## SrCaTi2O6 (Imm2)
HSE results
conventional cell volume: 230.0 Å³
number of atoms in the cell: 20
volume per atom: 11.50 Å³

## perovskite LaNO2Zr
r²SCAN results
unit-cell volume: 281.6 Å³
number of atoms in the cell: 20
volume per atom: 14.08 Å³

## AuF6Na (R-3)
vdW-DF-C09 results
cell volume (hexagonal axes): 302.0 Å³
number of formula units Z: 3

## rock salt vanadium(II) oxide
BEEF-vdW results
cell volume V: 79.28 Å³
number of atoms in the cell: 8

## C2H4O2SSe (Pc)
PET-OMat-S+D3(BJ) (machine-learned potential) results
volume of the unit cell (Z = 2): 230.6 Å³

## FrAu3S2 (C2/m)
GGA-PBEsol results
volume of the conventional unit cell (12 atoms): 352.4 Å³

## IInO6Pb (P312)
GGA-PBEsol results
cell volume: 133.9 Å³
number of formula units Z: 1

## ordered InSb0.5As0.5 (P-4m2)
GGA-PBEsol results
unit cell volume (4 atoms): 125.5 Å³

## C6Cs2FeN6Pb (Fm-3m)
r²SCAN+rVV10 results
unit cell volume (Z = 4): 1410 Å³

## ordered In0.5Ga0.5Te0.5Se0.5 (P-6m2)
HSE results
unit cell volume: 263.2 Å³
number of atoms in the cell: 8

## CaNP (P21/m)
DFT-LDA results
cell volume V: 95.14 Å³
number of atoms in the cell: 6

## 2H-GeSi
GGA-PBE results
cell volume: 88.27 Å³
number of formula units Z: 2
volume per atom: 22.07 Å³

## Al2CoCu (Fm-3m)
GGA-PBEsol results
unit-cell volume: 193.8 Å³
number of formula units Z: 4

## B2 NiAl (Pm-3m)
BEEF-vdW results
conventional cell volume: 24.42 Å³
number of formula units Z: 1
volume per atom: 12.21 Å³

## Cd4Hg2SSe4Te (Cm)
r²SCAN-L results
conventional cell volume: 718.4 Å³
number of formula units Z: 2

## B1 indium monophosphide
PET-OMat-S (machine-learned potential) results
conventional cell volume (Z = 4): 169.7 Å³

## Mn3O6Ti (P1)
r²SCAN+U results
unit-cell volume: 218.4 Å³
number of atoms in the cell: 20
volume per atom: 10.92 Å³

## RhRu5 (C2/m)
PET-OMat-S (machine-learned potential) results
unit cell volume (12 atoms): 166.2 Å³

## C13H9Cu2IN4 (P21/m)
r²SCAN+rVV10 results
unit-cell volume (Z = 2): 616.5 Å³

## Al4ScTa2 (I4/mmm)
HSE results
unit-cell volume: 247.1 Å³
number of atoms in the cell: 14

## Br4CoMg (C2/m)
r²SCAN+U+rVV10 results
conventional cell volume: 307.9 Å³
number of formula units Z: 2

## Co2O6TlY (Pmc21)
r²SCAN+U results
conventional cell volume (20 atoms): 206.0 Å³

## CuNdPb (P63/mmc)
HSE results
remark: not the ground state
unit cell volume (6 atoms): 146.9 Å³

## MoN (P63/mmc)
revPBE results
conventional cell volume: 81.57 Å³
number of formula units Z: 4
volume per atom: 10.20 Å³